Calculated properties

r²SCAN predicts that MgIn2Se4 (R-3m) has a unit cell volume (hexagonal axes) of 587.6 Å³ and a number of formula units Z of 3.
r²SCAN+U gives Tl2VO3 (P21/m) a volume of the unit cell of 231.7 Å³ and a number of atoms in the cell of 12.
PBEsol gives orthorhombic ZrRu2Nb2N5 (Imm2) a cell volume (Z = 2) of 206.0 Å³ and a volume per atom of 10.30 Å³.
optB86b-vdW predicts that SnGeS2 (Pmc21) has a cell volume V of 180.1 Å³ and a number of atoms in the cell of 8.